r²SCAN+rVV10 predicts that the Mössbauer signal from 121Sb nuclei in Ag₃CuBa₂Sb₄ (P4̄m2, #115) has a ⟨δ⟩ relative to InSb of -0.24 mm/s.

r²SCAN+rVV10 predicts that the Mössbauer signal from 121Sb nuclei in La₆Sb₃Te₂Se (C2/m, #12) has a ⟨δ⟩ relative to InSb of 1.19 mm/s.

r²SCAN gives the Mössbauer signal from 121Sb nuclei in Rh₄Sr₂Sb₃ (Cmce, #64) a ⟨δ⟩ relative to InSb of 1.45 mm/s.

r²SCAN+rVV10 predicts that the Mössbauer signal from 121Sb nuclei in PdCoSb₆ (C2/m, #12) has a ⟨δ⟩ relative to InSb of -1.12 mm/s.

r²SCAN predicts that the Mössbauer signal from 121Sb nuclei in NiNdSb₂ (P4/nmm, #129) has a ⟨δ⟩ relative to InSb of 0.23 mm/s.

r²SCAN+rVV10 predicts that the Mössbauer signal from 121Sb nuclei in ZnCa₂Sb₂ (Cmc2₁, #36) has a ⟨δ⟩ relative to InSb of 1.25 mm/s.

r²SCAN predicts that the Mössbauer signal from 121Sb nuclei in PdFe₃Sb₈ (P2/m, #10) has a ⟨δ⟩ relative to InSb of -0.58 mm/s.

r²SCAN+rVV10 predicts that the 121Sb Mössbauer spectrum of BiSb7Te12 (C2/m) has a ⟨δ⟩ relative to InSb of -6.13 mm/s.